r²SCAN with HSE06 band edges run on cesium tetrafluoroborate [Pnma], Si atom occupying a B lattice site (Si_{B}) finished: no-phonon line energy for hole trapping by the defect in charge state 0 = 6.85 eV, reorganization energy for hole capture by the q = 0 defect = 3.60 eV, mean phonon energy Eph for capture of a hole by the 0 charge state = 47 meV, lower-bound Huang-Rhys factor for capture of a hole by the defect with charge 0 = 75.9, classical barrier ΔEb for non-radiative hole capture in the 0 charge state = 0.74 eV, PL band maximum ħω_max for radiative capture of a VBM hole in charge state 0 = 3.25 eV
r2SCAN run on LaPdIn2 [Cmcm] finished: energy of the highest-frequency phonon mode = 20 meV
r²SCAN with HSE06 band edges run on LiGaSi2O6 [C2/c], Li vacancy (V_{Li}) (remark: further charges may be stable; The perfect crystal gains by a distortion that a defect or a carrier set off in another calculation, so it is probably unstable at 0 K, and these numbers are for the undistorted form) finished: trap level Et − Ev (0/-) = 1.73 eV, trap depth Ec − Et (0/-) = 4.78 eV
HSE06 run on Sr3MgH8 [P63mc] finished: calculated min. direct gap = 4.43 eV, calculated fundamental gap including spin–orbit effects = 3.99 eV
r²SCAN with HSE06 band edges run on double perovskite barium magnesium tungstate [Fm-3m], O vacancy (V_{O}) (remark: further charges may be stable) finished: unpaired electron number in the q = +2 state = 0.00, unpaired electron number in the q = +1 state = 1
r2SCAN run on AgNbS2 [P63/mmc] finished: Vzz(Ag) = -18.9 ×10²¹ V/m², asymmetry parameter of the electric field gradient at Ag = 0.00, Vzz(Nb) = -4.85 ×10²¹ V/m², asymmetry parameter of the electric field gradient at Nb = 0.00, modulus of the niobium nuclear quadrupole coupling e²Qq/h = 37.6 MHz, highest zero-field quadrupole resonance frequency of the Nb nuclei = 6.26 MHz
PBEsol run on Sc3AlGeO8 [Cm] finished: electron effective mass m* = 0.71 m0
r²SCAN+rVV10 with HSE06 band edges run on GdNbO4(010) [C2/c]/NdNbO4(010) [C2/c] (remark: 4f levels left out) finished: valence band discontinuity ΔEv (positive if higher in GdNbO4) = -0.139 eV, conduction band discontinuity ΔEc (positive if higher in GdNbO4) = -0.137 eV
PBEsol run on Mg3AgZn8 [P3m1], neutral Zn vacancy (V_{Zn}) (site 2 of 4), 36-atom cell, μi = μi(pure element) finished: E_form = 0.5 eV
r2SCAN run on Np2O2BrCl [P4mm] finished: effective density of states in the valence band at 300 K = 4.9e+20 cm^-3, splitting between the top valence band and the next same-spin band = 0.00 eV
HSE06 run on TaRh2Zn [I4/mmm], (100) surface plane, slab thickness = 10.2 Å finished: calculated electronic band gap = 0.0 eV
PBE0 run on α-quartz germanium dioxide, Hf–P complex (Hf_{Ge}–P_{Ge}) (remark: the host may rearrange around Hf_Ge–P_Ge(-1)) finished: trap level Et − Ev (+/-) = 5.51 eV